Task: estimate the r²SCAN with HSE06 band edges result for Mg on Ga's site in Pr4Ga2O9 [P21/c] (site 4e at 0.15 0.19 0.62) (remark: further charges may be stable).
Answer: spectral width of the emission at T = 300 K (e⁻ capture, initial q = 0) 0.68 eV

Q: What does DFT (r2SCAN) give for Rb3Pr2SmO6 [C2/m, no. 12]?
A: The atomic volume is 18.9 Å³ per atom.

Task: estimate the DFT (r2SCAN) result for Zr6Sb2N [C2/m, no. 12].
Answer: Drude plasma energy ħΩ_p 2.78 eV, rms Fermi velocity ⟨v_F²⟩^(1/2) 3.40 ×10⁵ m/s, bulk resistivity × electron mean free path 22.5 ×10⁻¹⁶ Ω m², minimum unscreened plasma frequency 1.89 eV, ωp,max 3.70 eV and best-axis ρλ 13.1 ×10⁻¹⁶ Ω m²

Task: estimate the PBEsol+D3(BJ) result for the (010) surface of CdZn2S3 [Cc] (5.9 Å film).
Answer: calculated Eg 2.09 eV